formula, space group, system, functional, remark, result
hexagonal In₄Pd₂Sc₃, P-6, -, r2SCAN, -, elastic stiffness C11 164 GPa; elastic stiffness C12 61.3 GPa; elastic stiffness C13 68.4 GPa; elastic stiffness C33 115 GPa; elastic stiffness C44 66.4 GPa
rhombohedral Mo₅As₂P₄, R3m, -, r2SCAN, -, magnetic moment per atom 0.0 μ_B/atom
tetragonal HgCu₄O₅, I4/m, -, r2SCAN, -, calculated band gap E_g 0.0 eV
monoclinic MoSnO₂, C2/m, "(001) facet, terminated by half a layer of Sn, with O beneath", r2SCAN+rVV10, -, γ_surf 0.5 J m⁻²
P63/mmc Ti2GaN(0001) on 4H SiC(10-10), -, -, r2SCAN+rVV10, -, smallest cross-interface atomic separation 2.08 Å; interface dipole 0.220 eV
monoclinic Nb₂PdS₆, C2/m, -1% uniaxial deformation along [010], r2SCAN+D3(BJ), -, mean density of states in a window of roughly ±0.2 eV centred on E_F 0.157 states/eV per atom; strain energy per atom 1.047 meV atom⁻¹; uniaxial stress (tension positive) -1.711 GPa
Ti2WB6, R-3m, -, HSE06, -, lowest optical phonon frequency at Γ (imaginary shown as negative) 210.8 cm-1
orthorhombic CuRbO₂, Cmcm, -, r2SCAN, -, elastic shear modulus 16.1 GPa; Young's modulus (Y) 42.3 GPa; Poisson coefficient 0.31; density ρ 3.87 g cm⁻³; bulk modulus 29.0 GPa; A_U 5.1
cubic InPdHfLi, F-43m, -, HSE06, -, calculated band gap E_g 0.8 eV
hexagonal SnRuZr, P-62m, -, r2SCAN, -, interband contribution to ε_2 at 0.5 eV 15; interband contribution to ε_2 at 0.75 eV 14; interband contribution to ε_2 at 1 eV 19; interband contribution to ε_2 at 1.25 eV 17; interband contribution to ε_2 at 1.5 eV 16; interband contribution to ε_2 at 2 eV 24
monoclinic Au₂CuSr₂, C2/m, -, r2SCAN, -, DOS at the Fermi level 0.44 per eV per atom
monoclinic HgAg₂GeTe₂Se₂, C2, "(001) facet, terminated by half a layer of Hg, with Te beneath, from the bulk band edges", HSE06, -, surface electron affinity (EA) 4.7 eV
trigonal Al₂ScGe₂, P-3m1, -, PBEsol, -, magnetic moment per atom 0.0 μ_B/atom
triclinic Zn₁₁SiSb₁₀, P1, temperature: 300, Boltzmann equation in r2SCAN, -, "orientation-averaged phonon thermal conductivity at room temperature from r²SCAN Boltzmann transport calculations 1.69 W m-1 K-1; smallest principal value of the lattice thermal conductivity tensor at room temperature from the Boltzmann transport equation with r²SCAN 1.57 W m-1 K-1; κ_L anisotropy (max/min) at room temperature from the r²SCAN phonon BTE 1.17; ⟨Γ/ω⟩ (phonon BTE, r2SCAN, 300 K) 4.96 %; coherence fraction κ_C/(κ_P + κ_C) at room temperature from r2SCAN BTE calculations 11.80 %"
LaCu(SO4)2, P-3m1, -, r2SCAN, -, V_zz(La) -23.6 ×10²¹ V/m²; η_Q(La) 0.00; La quadrupolar coupling magnitude 117 MHz; highest-frequency La NQR line 25.1 MHz; V_zz(Cu) 0.32 ×10²¹ V/m²; η_Q(Cu) 0.00
trigonal AuAg₂Y₃, P-3m1, -, r2SCAN, -, elastic shear modulus 30.8 GPa; Young's modulus (Y) 81.8 GPa; Poisson coefficient 0.33; density ρ 8.01 g cm⁻³; bulk modulus 80.0 GPa; A_U 0.05
cubic GaMn₂S₄, Fd-3m, -, HSE06, not the ground state, mean density of states in a window of roughly ±0.4 eV centred on E_F 0.257 states/eV per atom; spin polarisation near the Fermi level 99.84 %; largest single-site spin moment (m_max) 4.382 μB
cubic ScYF₆, Fm-3m, -, M06, -, calculated minimum vertical band gap 8.451 eV
triclinic C₃₀H₂₈S₂, P-1, -, HSE06, -, calculated smallest direct gap 2.86 eV; calculated energy gap including spin-orbit interaction 2.75 eV
Cu2GaAlS4, I-42m, holes, HSE06 + SOC, -, largest ratio of power factor to scattering time at room temperature 9.8 ×10¹⁰ W/(m K² s); largest ratio of power factor to scattering time at 600 K 36 ×10¹⁰ W/(m K² s); largest ratio of power factor to scattering time at 900 K 64 ×10¹⁰ W/(m K² s)
Zn2ScGa3O8, R-3m, -, r2SCAN+D3(BJ)-ATM, -, formation energy -2.3 eV/atom
trigonal RhPCl₂, P3m1, -, r2SCAN+rVV10, -, effective mass of electrons 0.69 m₀
cubic Ir₄Ca₃Si₄, I-43m, -, r2SCAN, -, average energy of a set of vacancies 2.04 eV
cubic ThSb, Fm-3m, "(110) facet, terminated by half a layer of ThSb, with ThSb beneath", r2SCAN+rVV10, -, Δz of surface Th (positive away from the slab center) -0.40 Å; Δz of surface Sb (positive away from the slab center) 0.16 Å